First-principles data

monoclinic Rb3CoRh2S6 (C2/m); r2SCAN shifted to the HSE06 gap; calculated absorption onset relative to the band gap: 0.11 eV; direct absorption onset at α = 10 μm⁻¹: 2.70 eV; direct absorption coefficient at 589 nm: 0.00 per μm; photovoltaic efficiency limit of a 0.5 μm film from direct optical transitions: 12.9 %
diamond cubic Si (Fd-3m), In on Si's site next to interstitial Si; HSE06 hybrid DFT; trap level Et − Ev (0/+1): 1.13 eV; trap depth Ec − Et (0/+1): 0.01 eV
orthorhombic Ba2GaSnSe5 (Cmc21); r2SCAN+rVV10; average volume per atom: 28.8 Å^3/atom
CaTaN2 (R-3m); r2SCAN+DMFT at 600 K with no U on the anions, paramagnetic, from the conductivity under 0.5 eV; DMFT plasma energy from the partial conductivity sum rule with a cutoff of 0.5 eV: 5.06 eV
MgNb2Rh3 (P4/mmm); HSE06 hybrid DFT; lowest Γ-point phonon frequency excluding acoustic modes (imaginary reported as negative): 84.28 1/cm
orthorhombic ZnAlB4 (Immm); DFT (PBEsol); lowest Γ-point phonon frequency excluding acoustic modes (imaginary reported as negative): 116.9 1/cm; electron-phonon coupling parameter: 0.363; mean free path of electrons at room temperature: 25.21 nm
orthorhombic MgTi4N5 (Immm); PBEsol+DMFT at 600 K; smaller of the magnetic-ion shares of the valence and conduction band edge states in DMFT, taken as 0 when no gap exists or a wide band sets it: 0.00 %
rhombohedral Ti3V2Sb(PO4)6 (R3); r2SCAN+U; bulk/shear modulus ratio: 1.78; longitudinal elastic wave velocity (vl): 7.44 km s⁻¹; sound velocity vT (shear mode): 4.22 km s⁻¹; mean sound speed: 4.69 km s⁻¹; T_Debye: 603 K; lower limit of lattice thermal conductivity: 1.6 W/mK
monoclinic ordered W0.25Mo0.75 (P2/m); r2SCAN meta-GGA; RMS atomic displacement (W, a axis, 298 K): 0.048 angstrom; root-mean-square displacement of tungsten atoms along b at 298 K: 0.050 angstrom; rms displacement of W along c at 298 K: 0.050 angstrom; RMS atomic displacement (Mo, a axis, 298 K): 0.051 angstrom; root-mean-square displacement of molybdenum atoms along b at 298 K: 0.051 angstrom; rms displacement of Mo along c at 298 K: 0.051 angstrom
V3W2 (R-3m); r2SCAN meta-GGA; lowest Γ-point phonon frequency excluding acoustic modes (imaginary reported as negative): 156.0 1/cm
tetragonal Sr2OPo (P4/nmm), strained +4.5% in shear between [001] and [110]; r2SCAN meta-GGA; lowest Γ-point phonon frequency excluding acoustic modes (imaginary reported as negative): 40.28 1/cm; orientationally averaged electronic relative permittivity εr,∞: 5.287; orientationally averaged refractive index in the long-wavelength limit: 2.299
Sb4Ta2O11 (P-1), -1.5% biaxial strain in the (001) plane; DFT (PBEsol); calculated VBM–CBM gap: 2.56 eV
tetragonal LuCoGa5 (P4/mmm), -1.6% strain applied along the [110] axis; r2SCAN meta-GGA; strain averaged over the two transverse directions: 0.427 %
cubic YScZn2 (Fm-3m); r2SCAN meta-GGA; calculated VBM–CBM gap: 0.00 eV
tetragonal CaNiGa5 (P4/mmm); r2SCAN meta-GGA; volume-normalized absorption cross section of a small nanosphere in water (400–700 nm): 11 μm²/μm³; volume-normalized absorption cross section of a small nanosphere in water (700–1350 nm): 3.5 μm²/μm³
rhombohedral RbDyS2 (R-3m), Dy-on-Rb antisite, under the most favorable growth conditions for the defect; r2SCAN+rVV10 with HSE06 band edges (remark: further charges may be stable); defect formation energy at the valence band maximum (q = +2): -3.41 eV; defect formation energy at the valence band maximum (q = +1): -0.72 eV
triclinic C2H9N4NaO3S (P-1); r2SCAN+rVV10; shortest O–H bond length: 0.97 angstrom; shortest C–H bond length: 1.09 angstrom; shortest N–N bond length: 1.29 angstrom; shortest C–N bond length: 1.34 angstrom; shortest C–S bond length: 1.70 angstrom; shortest Na–O bond length: 2.31 angstrom
triclinic NaAg5Cl12 (P-1); r2SCAN+rVV10; shortest Ag–Cl bond length: 2.36 angstrom; shortest Na–Cl bond length: 2.67 angstrom
α-SnSe, electron transport; r2SCAN+SOC (remark: The undoped crystal's own electrons and holes change the coefficient by 10 μV/K or more up to 10¹⁸ per cm³ at 900 K, and the second set's often at heavier doping and lower temperature too. Those values hang on the gap, and on giving electrons and holes the same relaxation time. r2SCAN usually makes a gap too narrow. HSE06 gives these bands a gap of 1.01 eV); S at carrier concentration 1e+18 cm⁻³ and T = 300 K: -381 μV/K; S at carrier concentration 1e+19 cm⁻³ and T = 300 K: -194 μV/K; S at carrier concentration 1e+20 cm⁻³ and T = 300 K: -101 μV/K; S at carrier concentration 1e+21 cm⁻³ and T = 300 K: -36 μV/K
Sc4Ga3Ge (Pmm2); DFT (PBEsol); N(E) within ~0.4 eV of EF: 0.731 states/eV per atom
amorphous silicon yttrium titanium scandium oxynitride (Si0.42Y0.41Ti0.09Sc0.08O1.212N0.362); a learned potential; density ρ: 3.969 g/cc; number density of atoms: 76.307 atoms/nm³; average cation coordination: 5.332
orthorhombic SrCuP2 (Fmm2); r2SCAN meta-GGA; unscreened plasma energy of the conduction electrons: 3.16 eV; lowest principal unscreened plasma frequency: 0.87 eV; ħω of the lowest plasmon: 15.01 eV; αs (opaque sample): 60 %; hyperbolic spectral bandwidth Δ(ħω): 0.18 eV
Ba3V2O8 (R-3m), Mo on V's site; r2SCAN with HSE06 band edges; trap level Et − Ev (0/+1): 4.44 eV; trap depth Ec − Et (0/+1): 0.94 eV
a-DyTaO4 in contact with 4H-SiC; r2SCAN with hybrid band edges (remark: a learned potential made the glass; this method failed a lab check: barrier for electrons; 4f levels left out); electron tunneling barrier: 0.363 eV